Simulation summary

NbRh2Zn [Immm]
functional: PBEsol+DMFT
electronic heat capacity coefficient: 7.812 mJ/(mol K²)

Sr2MgCu4Zn3 [P-4m2]
functional: r2SCAN meta-GGA
E_above_hull: 77 meV atom⁻¹
cohesion energy: 2.63 eV/atom
DOS(EF): 0.45 per eV per atom
unrenormalized Sommerfeld coefficient γ0: 10.6 mJ/(mol K²)
mass density: 5.54 g/cm3

YPt3Al5 [Pnma]
functional: r2SCAN meta-GGA
E_above_hull: 0.0 meV atom⁻¹
cohesion energy: 5.45 eV/atom
DOS(EF): 0.31 per eV per atom
unrenormalized Sommerfeld coefficient γ0: 6.66 mJ/(mol K²)
mass density: 8.78 g/cm3
spin-orbit-corrected formation energy per atom: -1.098 eV/atom

NaCaMnO4 [Pnma]
functional: r2SCAN+U, quasi-harmonic to first order, at constant pressure, with the electrons' part, if any
constant-pressure heat capacity Cp at 300 K calculated with r2SCAN+U: 137.2 J/(mol K)

K2BiScTe4 [P2/m]
functional: r2SCAN+rVV10
phonon entropy Sph(50 K): 63.2 J/(mol K)
phonon entropy Sph(100 K): 158.4 J/(mol K)
phonon entropy Sph(200 K): 282.4 J/(mol K)
phonon entropy Sph(298 K): 359.2 J/(mol K)
phonon entropy Sph(600 K): 496.8 J/(mol K)
phonon entropy Sph(1000 K): 598.4 J/(mol K)

Co2AlGe2(0001) slab [P-3m1], 9.4 Å film
functional: PBEsol+DMFT
electronic heat capacity coefficient: 4.975 mJ/(mol K²)

Pb2As2O5 [P2_1/c]
functional: r2SCAN meta-GGA
phonon entropy Sph(50 K): 42.3 J/(mol K)
phonon entropy Sph(100 K): 99.9 J/(mol K)
phonon entropy Sph(200 K): 190.8 J/(mol K)
phonon entropy Sph(298 K): 259.2 J/(mol K)
phonon entropy Sph(600 K): 398.7 J/(mol K)
phonon entropy Sph(1000 K): 509.4 J/(mol K)

La2AgSn3 [Fmmm]
functional: r2SCAN meta-GGA
E_above_hull: 57 meV atom⁻¹
cohesion energy: 4.10 eV/atom
DOS(EF): 0.35 per eV per atom
unrenormalized Sommerfeld coefficient γ0: 4.98 mJ/(mol K²)
mass density: 7.20 g/cm3
spin-orbit-corrected formation energy per atom: -0.683 eV/atom